1. Mg3RhAu2 (space group P4/mmm): r2SCAN meta-GGA 400–700 nm absorption cross section per volume of a sphere in water in the small-particle limit 18 μm²/μm³, 700–1350 nm absorption cross section per volume of a sphere in water in the small-particle limit 2.6 μm²/μm³
2. ZrTa3Nb4 (space group P4/mmm): r2SCAN meta-GGA 400–700 nm absorption cross section per volume of a sphere in water in the small-particle limit 17 μm²/μm³, 700–1350 nm absorption cross section per volume of a sphere in water in the small-particle limit 3.5 μm²/μm³